{"compound": "tetragonal Pt3Sb", "space_group": "I4/mmm", "method": "DFT-r2SCAN", "conventional cell volume (16 atoms) [Å³]": 269.0}
{"compound": "monoclinic HfFe3Zn9", "space_group": "C2/m", "method": "DFT-r2SCAN", "unit cell volume (26 atoms) [Å³]": 367.1, "volume per atom [Å³]": 14.12}
{"compound": "trigonal Hf20Ag3BeSn12", "space_group": "P-31m", "method": "DFT-r2SCAN", "unit cell volume [Å³]": 745.6, "number of formula units Z": 1}
{"compound": "La3V4O12", "space_group": "Pm", "method": "DFT-r2SCAN", "unit-cell volume (19 atoms) [Å³]": 225.2}
{"compound": "triclinic W2TlInO2Br8", "space_group": "P-1", "method": "rev-vdW-DF2", "remark": "doubtful: it relaxed to a cell whose proportions differ from the given one's by over 8%", "cell volume V (Z = 1) [Å³]": 364.0, "volume per atom [Å³]": 26.00}
{"compound": "trigonal KNaO", "space_group": "P3m1", "method": "DFT-r2SCAN", "remark": "doubtful: it relaxed to a cell whose proportions differ from the given one's by over 8%", "unit-cell volume (Z = 1) [Å³]": 55.27, "volume per atom [Å³]": 18.42}
{"compound": "monoclinic Ti3NbO8", "space_group": "P2/m", "method": "DFT-PBE", "cell volume [Å³]": 132.0, "number of formula units Z": 1, "volume per atom [Å³]": 11.00}
{"compound": "cubic HfNi2Ga", "space_group": "Fm-3m", "method": "SevenNet-l3i5 (machine-learned potential)", "unit-cell volume [Å³]": 224.2, "number of formula units Z": 4, "volume per atom [Å³]": 14.01}
{"compound": "orthorhombic Ba3ZrTiSnO9", "space_group": "Amm2", "method": "PBE+U", "unit-cell volume [Å³]": 433.5, "number of atoms in the cell": 30}
{"compound": "tetragonal VFe2Pt3", "space_group": "P4/mmm", "method": "PET-OMat-S (machine-learned potential)", "volume of the conventional unit cell [Å³]": 84.44, "number of formula units Z": 1, "volume per atom [Å³]": 14.07}
{"compound": "trigonal PbSiSb2", "space_group": "P3m1", "method": "DFT-PBEsol", "conventional cell volume [Å³]": 127.5, "number of formula units Z": 1}
{"compound": "rhombohedral KInSe2", "space_group": "R-3m", "method": "DFT-r2SCAN", "conventional cell volume (hexagonal axes) [Å³]": 328.3, "number of atoms in the cell": 12}